Calculated properties

Compound	Symmetry	Functional	Remark	Bulk/shear modulus ratio	Longitudinal speed of sound [km/s]	Speed of sound (transverse waves) [km/s]	Mean sound speed [km/s]	Characteristic Debye temperature Θ [K]	Lower limit of lattice thermal conductivity [W/m·K]	expt.
Ni4Zn5	I4/mmm	r²SCAN	metallic, and in good metals electrons carry most of the heat	2.67	5.20	2.60	2.91	380	1.1	-
La2AgZn4Ge3	P-4m2	r²SCAN	metallic, and in good metals electrons carry most of the heat	1.99	4.37	2.40	2.67	294	0.70	-
Sr3PdPt6B2	R-3m	r²SCAN	metallic, and in good metals electrons carry most of the heat	2.18	4.14	2.21	2.47	283	0.71	-
Sr2Pt3AlSi4	P-4m2	r²SCAN	metallic, and in good metals electrons carry most of the heat	2.35	4.78	2.49	2.78	314	0.78	-
cubic CaTiO3	Pm-3m	r²SCAN	-	1.67	9.42	5.43	6.03	797	2.2	CaTiO3 (Pnma): Debye temperature = 750 K; CaTiO3 (orthorhombic, Pnma): longitudinal speed of sound = 8.84 km/s (polycrystal); CaTiO3 (perovskite, Pnma): transverse speed of sound = 5.07 km/s (isotropic aggregate value)
Ag4AuZn4	I4/mmm	r²SCAN	metallic, and in good metals electrons carry most of the heat	5.08	3.64	1.44	1.63	194	0.58	-
La3PtGa5O14	P321	r²SCAN	-	3.14	5.62	2.65	2.99	376	1.1	-
Y2Pd5Ga	I4mm	r²SCAN	metallic, and in good metals electrons carry most of the heat	2.99	4.06	1.96	2.20	250	0.65	-
C9H11Cu2N15	P-1	r²SCAN+rVV10	-	2.58	3.93	1.98	2.22	304	0.92	-
TaNb6Au	Amm2	r²SCAN	metallic, and in good metals electrons carry most of the heat	3.47	4.87	2.22	2.50	285	0.76	-
Zr3NbBi	C2/m	r²SCAN	metallic, and in good metals electrons carry most of the heat	2.21	4.40	2.34	2.61	274	0.63	-
Ca2NbVO6	P21/c	r²SCAN+U	-	1.83	8.19	4.60	5.12	673	1.9	-
Ba2Hg3Pd7O14	C2/m	r²SCAN	metallic, and in good metals electrons carry most of the heat	2.89	4.26	2.07	2.33	287	0.80	-
InO	I4/mmm	r²SCAN	-	3.52	4.72	2.14	2.42	273	0.72	-
Ru3CuGa4	Pmmm	r²SCAN	metallic, and in good metals electrons carry most of the heat	2.21	5.54	2.95	3.29	412	1.1	-
Sc2Ga2Al3	C2/m	r²SCAN	metallic, and in good metals electrons carry most of the heat	1.47	6.47	3.86	4.28	488	1.2	-